Calculated properties

| Crystal | Symmetry | Functional | Remark | Result |
|---|---|---|---|---|
| strontium arsenide SrAs | R$\bar{3}$m, No. 166 | r2SCAN+rVV10 | - | cell volume (hexagonal axes, 114 atoms) 3487 Å³ |
| gold bismuth chloride AuBiCl$_4$ | C2/m, No. 12 | PBE+D4 | - | unit cell volume (Z = 2) 346.0 Å³; volume per atom 28.84 Å³ |
| ordered RuPdSb$_{0.25}$As$_{0.75}$ | P$\bar{4}$3m, No. 215 | optB86b-vdW | - | volume of the conventional unit cell (12 atoms) 199.5 Å³ |
| AlB$_5$N$_6$ | P$\bar{6}$2m, No. 189 | r2SCAN+rVV10 | - | unit cell volume 113.9 Å³; number of formula units Z 1 |
| hafnium chromium nitride Hf$_2$CrN$_3$ | P$\bar{3}$m1, No. 164 | PET-OMat-S (machine-learned potential) | not the ground state | conventional cell volume 63.71 Å³; number of formula units Z 1 |
| ordered ScIn$_{0.5}$Ga$_{0.5}$O$_3$ | R3, No. 146 | DFT-LDA | - | cell volume (hexagonal axes) 330.2 Å³; number of atoms in the cell 30; volume per atom 11.01 Å³ |
| magnesium zinc sulfide Mg$_4$ZnS$_5$ | C2/m, No. 12 | PET-MAD-S 1.6 (machine-learned potential) | - | cell volume 347.7 Å³; number of formula units Z 2 |
| SrMnTc2O6 | R3 | r2SCAN+U | - | unit cell volume (hexagonal axes, Z = 3) 353.1 Å³ |
| Rb$_3$NaC$_2$O$_6$ | P$\bar{3}$m1, No. 164 | r²SCAN | - | volume of the conventional unit cell 197.4 Å³; number of formula units Z 1 |
| ruthenium nickel germanide RuNi$_2$Ge | Fm$\bar{3}$m, No. 225 | PET-OMat-S (machine-learned potential) | - | conventional cell volume 199.3 Å³; number of formula units Z 4 |
| Cr$_2$MnCN$_2$ | P3m1, No. 156 | GGA-PBE | - | unit cell volume 48.06 Å³; number of atoms in the cell 6 |
| tantalum cobalt carbide Ta$_3$Co$_3$C | Fd$\bar{3}$m, No. 227 | r²SCAN | - | conventional cell volume (Z = 16) 1449 Å³ |
| yttrium scandium selenide YScSe$_2$ | R$\bar{3}$m, No. 166 | GGA-PBEsol | - | unit cell volume (hexagonal axes) 255.8 Å³; number of atoms in the cell 12; volume per atom 21.31 Å³ |
| SiZr$_2$NbO$_8$ | P$\bar{4}$m2, No. 115 | GGA-PBE | - | unit cell volume (12 atoms) 132.0 Å³ |
| TaSe$_2$ (tantalum diselenide) | P6$_3$/mmc, No. 194 | r2SCAN+rVV10 | - | conventional cell volume (6 atoms) 134.3 Å³ |
| Hf$_2$CoCu intermetallic | Fm$\bar{3}$m, No. 225 | GGA-PBE | - | conventional cell volume 262.1 Å³; number of formula units Z 4 |
| Eu2W3O12 | C2/c | r²SCAN | - | cell volume V 950.6 Å³; number of formula units Z 4 |
| Zn2SiO4 | Pnma | r²SCAN | - | unit-cell volume (Z = 4) 295.1 Å³ |
| W$_2$ZrHf$_3$Si$_6$C$_{12}$ | P31m, No. 157 | GGA-PBEsol | - | volume of the conventional unit cell 299.4 Å³; number of formula units Z 1 |
| In3AlN4 | R-3m | r2SCAN+rVV10 | - | unit cell volume (hexagonal axes, 24 atoms) 274.7 Å³; volume per atom 11.45 Å³ |
| Ge$_2$MoO$_5$ | P2$_1$/c, No. 14 | r²SCAN | - | unit-cell volume 1085 Å³; number of atoms in the cell 64; volume per atom 16.95 Å³ |
| Zr$_{12}$C$_6$AsP$_2$Se$_3$ | P$\bar{6}$2m, No. 189 | GGA-PBEsol | - | unit-cell volume (Z = 1) 378.8 Å³; volume per atom 15.78 Å³ |
| hafnium molybdenum cobalt silicide HfMoCo$_2$Si$_2$ | Pmn2$_1$, No. 31 | SevenNet-l3i5 (machine-learned potential) | - | cell volume V 161.5 Å³; number of atoms in the cell 12; volume per atom 13.46 Å³ |
| barium zirconium selenide Ba$_4$Zr$_3$Se$_{10}$ | I4/mmm, No. 139 | HSE | - | cell volume 1016 Å³; number of atoms in the cell 34; volume per atom 29.88 Å³ |